Computed values

At the PBE+D3(BJ) level, ZrSSe [P3m1] shows a volume of the unit cell (3 atoms) of 69.29 Å³.